DFT results

Formula  Space group  System  Theory  Remark  Result
fluorite PuO2(110)  -  PuO2 termination above PuO2  r2SCAN  -  position of filled surface states above the valence band edge 0.20 eV; scalar surface stress ½ Tr f (positive if tensile) 2.3 N/m
Sc2Mo3O12  Pbcn  scandium self-interstitial (Sc_i)  HSE06  -  charge-state transition level (2+/3+) referenced to the VBM 3.26 eV; charge-state transition level (2+/3+) under the CBM 1.88 eV
Sr2ErGaS5  Cmc2_1  -  r2SCAN  -  atomic volume 23.8 Å^3/atom
Mn2GaCr3S8  R-3m  -  r2SCAN  -  E(VB) − E(VB−1) in the spin channel of the valence-band maximum 0.00 eV
Ba2SnMnO6  Fm-3m  -  WC  not the ground state  largest on-site spin moment 2.605 μ_B
PdCu4Ga  P-3m1  -  r2SCAN  -  Re εr at 633 nm wavelength -11; imaginary permittivity ε″ at 633 nm 8.2
HoMoO4Br  P-1  -  r2SCAN  -  high-frequency dielectric constant ε∞ 3.78; lattice contribution to the permittivity ε_latt 6.30; refractive index n 1.94; optical anisotropy Δn 0.097; sub-bandgap reflectance 0.103; optical polarizability 14.1 Å³ per formula unit
BaSi2P2  P4_2mc  -  r2SCAN shifted to the HSE06 gap  -  long-wavelength limit of the optical refractive index n∞ 3.10; high-frequency dielectric constant ε∞ 9.60; refractive index n (λ = 589 nm) 3.76; birefringence in the long-wavelength limit 0.179; birefringence Δn at 589 nm 0.262; E_onset (direct absorption, α = 1/μm) 2.02 eV
Mg2VO3  Immm  -  r2SCAN+U shifted to the HSE06 gap  -  long-wavelength limit of the optical refractive index n∞ 1.89; high-frequency dielectric constant ε∞ 3.58; refractive index n (λ = 589 nm) 1.93; birefringence in the long-wavelength limit 0.073; birefringence Δn at 589 nm 0.090; Vd 35
PtAg2  P-3m1  -  r2SCAN  -  density 13.94 g cm⁻³; energy above the lowest-energy combination of other phases 0 meV per atom; cohesive energy 3.86 eV/atom; density of states at the Fermi energy 0.35 per eV per atom
Sr3SiO  Pnma  O vacancy  r2SCAN+rVV10 with HSE06 band edges  further charges may be stable  charge-state transition level (0/+) referenced to the VBM 0.47 eV; charge-state transition level (0/+) under the CBM 0.23 eV
Fr2Tl2Pb  C2/c  -  r2SCAN  -  electronic density of states N(EF) with SO coupling 0.23 per eV per atom
YPdGa  Pnma  -  r2SCAN  -  ratio of absorption cross-section to particle volume for a small sphere suspended in water at wavelengths of 400 to 700 nm 24 μm²/μm³; ratio of absorption cross-section to particle volume for a small sphere suspended in water at wavelengths of 700 to 1350 nm 5.6 μm²/μm³
Ti5Pd4In  Pmmm  -  r2SCAN  -  elastic constant C11 250 GPa; elastic constant C12 118 GPa; elastic constant C13 70.4 GPa; elastic constant C22 220 GPa; elastic constant C23 131 GPa; elastic constant C33 212 GPa
Ca5Ge2P6  Pbam  at 300 K  r2SCAN  -  median vg (heat carriers, lowest-κ direction) 2.2 km/s; median τph (heat carriers, lowest-κ direction) 9.3 ps
MgAl2Nb6C3  Cc  -  HSE06  -  D(E) averaged from about 0.4 eV below to about 0.4 eV above EF 0.307 states/eV per atom
BeCN2  I-4m2  copper at the beryllium position (CuBe)  HSE06  -  charge-state transition level (-/0) referenced to the VBM 1.60 eV; charge-state transition level (-/0) under the CBM 3.41 eV
P-3m1 ZrSe2(0001) on P-3m1 ZrS2(0001)  -  -  r2SCAN+rVV10 with HSE06 band edges  -  hole barrier from ZrSe2 into ZrS2 1.08 eV; electron barrier from ZrS2 into ZrSe2 0.26 eV
hexagonal LiAl2(OH)6Cl  -  -  r2SCAN+rVV10  -  number of 3p electrons per aluminum atom in filled states 0.7; occupied Al 3p band centre relative to the VBM -4.00 eV; number of 2p electrons per oxygen atom in filled states 5.2; occupied O 2p band centre relative to the VBM -2.80 eV; number of 1s electrons per hydrogen atom in filled states 0.3; occupied H 1s band centre relative to the VBM -5.68 eV
LiZr3  Cmcm  -  GAM  -  D(E) averaged from about 0.2 eV below to about 0.2 eV above EF 1.185 states/eV per atom
Cs3Pb2Br3Cl4  Immm  -  r2SCAN shifted to the HSE06 gap + SOC  -  long-wavelength limit of the optical refractive index n∞ 1.95; high-frequency dielectric constant ε∞ 3.81; refractive index n (λ = 589 nm) 2.14; birefringence in the long-wavelength limit 0.128; birefringence Δn at 589 nm 0.281; E_onset (direct absorption, α = 1/μm) 1.84 eV
delafossite CuAlO2  R-3m  carbon at the oxygen position (CO)  r2SCAN with HSE06 band edges  -  charge-state transition level (-/0) referenced to the VBM 1.84 eV; charge-state transition level (-/0) under the CBM 1.64 eV; charge-state transition level (2-/-) referenced to the VBM 2.64 eV; charge-state transition level (2-/-) under the CBM 0.85 eV
Ni3Al5  C2/c  -  r2SCAN  -  average Bader charge of Ni -2.61 e; average Bader charge of Al 1.56 e
α-NaOH  -  -  HSE06  -  theoretical smallest direct band-gap energy Eg,dir 4.92 eV; bandgap calculated with spin–orbit coupling (SOC) 4.92 eV